First-principles data

When orthorhombic BeZnS₂ (Pmn2₁) is calculated with DFT-PBEsol, the lowest optical phonon at the zone centre (negative if imaginary) is 86.12 cm⁻¹, the mean electronic relative permittivity is 5.766 and the long-wavelength refractive index (mean over directions) is 2.401. When monoclinic CsRbGe₂F₆ (Pm) is calculated with DFT-PBEsol, the lowest optical phonon at the zone centre (negative if imaginary) is 32.75 cm⁻¹, the mean electronic relative permittivity is 2.471 and the long-wavelength refractive index (mean over directions) is 1.572. We ran PET-MAD-S 1.6 (machine-learned potential) on rhombohedral Cd₂SeTe (R3m) and found that its lowest optical phonon at the zone centre (negative if imaginary) is 23.57 cm⁻¹. We ran DFT-r2SCAN on CuInSSe (I212121) (-2.25% uniaxial strain along [001], other dimensions held) and found that its lowest optical phonon at the zone centre (negative if imaginary) is 59.26 cm⁻¹. We ran PET-OMAD-S (machine-learned potential) on monoclinic NiBi₂ (C2/m) (under 1.5 GPa) and found that its lowest optical phonon at the zone centre (negative if imaginary) is 56.01 cm⁻¹. We ran DFT-r2SCAN on CdRh2Zn (Fm-3m) and found that its lowest optical phonon at the zone centre (negative if imaginary) is 149.7 cm⁻¹. We ran DFT-r2SCAN on Sc3ZrCu2 (P4/mmm) (-1.2% biaxial strain in the (001) plane) and found that its lowest optical phonon at the zone centre (negative if imaginary) is 93.89 cm⁻¹. When tetragonal MnCuZn₆ (P4/mmm) is calculated with DFT-r2SCAN, the lowest optical phonon at the zone centre (negative if imaginary) is 90.68 cm⁻¹.